DFT results

Compound & Method & Remark & Work of separation [J/m²] \\
\hline
Ag(111) (Fm$\bar{3}$m)/HfO$_2$(011) (Pbca) & r2SCAN+rVV10 & this method failed a lab check: work of separation & 0.95 \\